Simulation summary

According to vdW-DF3-opt2, CaCu2Al in R-3m has a density of states within about 0.2 eV of the Fermi level of 0.450 states/eV per atom and a mean Fermi velocity of 7.289 10⁵ m/s. At the DFT (r2SCAN) level, CaLaPd2As2 in P-3m1 shows a density of states within about 0.2 eV of the Fermi level of 0.255 states/eV per atom. According to DFT-PBEsol, the (001) surface of Rh2Pd13 in P-1 (7.6 Å film) has a density of states within about 0.2 eV of the Fermi level of 1.894 states/eV per atom, a spin polarisation near the Fermi level of -9.79 % and a largest spin moment on one atom of 0.914 μB. According to DFT (LDA), a (110)-oriented Ca5ZnIn4 surface in P4/mmm (slab thickness = 8.0 Å) (remark: doubtful: the cells may differ in a second way, such as a distortion that only some of them made, so their differences needn't come from the stated change) has a density of states within about 0.2 eV of the Fermi level of 0.735 states/eV per atom. At the DFT (r2SCAN) level, InGeBi in Cm shows a density of states within about 0.2 eV of the Fermi level of 0.413 states/eV per atom. At the DFT-PBEsol level, a (100) surface slab of CaPd2Sn (approximately 8 Å thick, indexed in the ordered unit cell, with Pb on the outermost Sn sites) shows a density of states within about 0.2 eV of the Fermi level of 0.564 states/eV per atom. At the DFT (r2SCAN) level, Hf2NiSi2 in C2/m shows a density of states within about 0.2 eV of the Fermi level of 0.512 states/eV per atom. At the DFT-PBEsol level, La2Ag4ZnIn3 in Amm2 ([100]–[010] shear strain: +2.25%) (remark: doubtful) shows a density of states within about 0.2 eV of the Fermi level of 0.654 states/eV per atom. At the AM05 level, Mg4RhAg in P4/mmm shows a density of states within about 0.2 eV of the Fermi level of 0.284 states/eV per atom. At the MS1 level, InRhTe2 in R-3m (lattice fixed to that of AuRhTe2) shows a density of states within about 0.2 eV of the Fermi level of 0.407 states/eV per atom and a mean Fermi velocity of 5.799 10⁵ m/s. At the DFT (r2SCAN) level, Ta4Mo in R-3m shows a density of states within about 0.2 eV of the Fermi level of 1.020 states/eV per atom, a Drude plasma energy (mean over directions) of 6.287 eV, a Drude plasma energy (in the basal plane) of 6.354 eV, a Drude plasma energy (along c) of 6.152 eV, a resistivity times mean free path, ρλ (mean over directions) of 6.551 10⁻¹⁶ Ω m² and a resistivity times mean free path, ρλ (in the basal plane) of 6.302 10⁻¹⁶ Ω m². According to revTPSS, Sc4Zn3Ga in R-3m has a density of states within about 0.2 eV of the Fermi level of 0.807 states/eV per atom.